* CoAl₂ intermetallic in P3̄m1: DFT-LDA net moment 0.09 μB/formula unit
* cobalt fluoride (CoF₂) in P4₂/mnm: HSEsol (remark: in its own antiferromagnetic order) magnetic moment 0.00 μB/formula unit
* ruthenium cadmium phosphide (Ru₆Cd₅P) in Immm: DFT (PBEsol) (remark: another spin order may be lower) magnetic moment 0.89 μB per formula unit
* K₆SrSi₄O₁₂ in C2/m: r2SCAN meta-GGA magnetic moment 0.00 μB/formula unit